A15 V3Al was studied in r2SCAN, where its V–V nearest-neighbor distance equals 2.42 Å and its V–Al nearest-neighbor distance equals 2.71 Å.

tetragonal Cu2InGaS4 in No. 82 was studied in r2SCAN, where its Cu–S nearest-neighbor distance equals 2.30 Å, its Ga–S nearest-neighbor distance equals 2.30 Å and its In–S nearest-neighbor distance equals 2.48 Å.

rhombohedral InTiSe2 in No. 166 was studied in r2SCAN, where its Ti–Se nearest-neighbor distance equals 2.55 Å and its In–Se nearest-neighbor distance equals 3.03 Å.

Within r2SCAN, Y3Ni7Zn2 in R-3m is found to have a Ni–Zn nearest-neighbor distance of 2.45 Å, a Ni–Ni nearest-neighbor distance of 2.47 Å, an Y–Ni nearest-neighbor distance of 2.87 Å and an Y–Zn nearest-neighbor distance of 2.93 Å.

Within r²SCAN+rVV10, orthorhombic FrCeAuS3 in No. 63 is found to have an Au–S nearest-neighbor distance of 2.42 Å, a Ce–S nearest-neighbor distance of 2.75 Å and a Fr–S nearest-neighbor distance of 3.56 Å.

orthorhombic Ca(HF2)2 (calcium hydrogen difluoride) in No. 70 was studied in r2SCAN, where its H–F nearest-neighbor distance equals 1.14 Å and its Ca–F nearest-neighbor distance equals 2.34 Å.

Within r2SCAN, monoclinic Pd2AuBi2 in No. 12 is found to have a Pd–Bi nearest-neighbor distance of 2.75 Å and an Au–Au nearest-neighbor distance of 2.79 Å.

tetragonal MnPt4Cu3 in No. 139 was studied in r2SCAN, where its Pt–Cu nearest-neighbor distance equals 2.64 Å and its Mn–Pt nearest-neighbor distance equals 2.67 Å.

monoclinic K6GaAs3 in No. 11 was studied in r²SCAN+rVV10, where its Ga–As nearest-neighbor distance equals 2.39 Å, its K–K nearest-neighbor distance equals 3.22 Å and its K–As nearest-neighbor distance equals 3.29 Å.

Within r²SCAN+rVV10, monoclinic Tl3Sr2PaS6 in No. 12 is found to have a Pa–S nearest-neighbor distance of 2.65 Å, a Sr–S nearest-neighbor distance of 2.96 Å and a Tl–S nearest-neighbor distance of 3.14 Å.

V3Ni2Pd2As4 in Pm was studied in r2SCAN, where its Ni–As nearest-neighbor distance equals 2.29 Å, its Pd–As nearest-neighbor distance equals 2.41 Å and its V–As nearest-neighbor distance equals 2.43 Å.

Within r2SCAN, monoclinic Cu4AuAl in No. 12 is found to have a Cu–Al nearest-neighbor distance of 2.57 Å, a Cu–Cu nearest-neighbor distance of 2.59 Å and an Au–Al nearest-neighbor distance of 2.62 Å.